{"formula": "monoclinic Ca2BiGaO6", "sg": "P2_1/c", "case": "self-localized hole", "xc": "DFT (r2SCAN)", "EST [eV]": 0.43, "level position above the VBM [eV]": 1.29, "strain energy of the distorted lattice [eV]": 0.86}
{"formula": "ScAlTeO6", "sg": "P-31c", "case": "self-trapped hole", "xc": "DFT (r2SCAN)", "EST [eV]": 0.75, "level position above the VBM [eV]": 1.95, "strain energy of the distorted lattice [eV]": 1.20, "hopping activation energy Ea [eV]": 0.13}